Computed values

With hybrid DFT (HSE06), we obtain for N on C's site next to O on C's site in C in Fd-3m a binding energy for Fermi level at the valence band maximum (energy released on pairing) of 0.91 eV, a binding energy for Fermi level in the middle of the gap (energy released on pairing) of 3.54 eV, a binding energy for Fermi level at the conduction band minimum (energy released on pairing) of 3.28 eV and a binding energy for neutral defects (energy released on pairing) of 4.33 eV.
With r²SCAN+rVV10, we obtain for Ag2CuSiTe4 in #82 a worst-axis resistivity scaling figure of merit ρ_0 × λ of 29.1 ×10⁻¹⁶ Ω m².
With r²SCAN+U, we obtain for the (010) surface of SrNi2Fe(PO4)3 in Imma (ending in half a plane of O over half a plane of SrPO2, half a plane of O and NiO2, from the bulk band edges) a surface IP of 7.63 eV.
Calculations on MgRhB in P6222 with DFT (r2SCAN) yield a shear modulus G of 82.4 GPa, an elastic modulus of 213 GPa, a ν of 0.29, a crystallographic density D_x of 6.16 g/cm3, a bulk modulus (K) of 171 GPa and a universal anisotropic index of 0.37.